Q: What does r2SCAN give for tetragonal Pr4O4TeSe in P4/mmm?
A: The mass per unit volume is 6.56 g/cm3 and the E_compound − E_competing phases is 22 meV per atom.

Q: What does r2SCAN give for BaSc4Au4 in P4/nmm?
A: The mean atomic volume is 22.9 Å3/atom.

Q: What does r2SCAN give for 6H-silicon carbide (P63mc starting geometry)?
A: The calculated E_g is 2.40 eV.
Measurements on it find a band gap of 3.0 eV (6H, 298 K).

Q: What does HSE06 give for AgReO4 in I41/a?
A: The calculated E_g is 4.20 eV.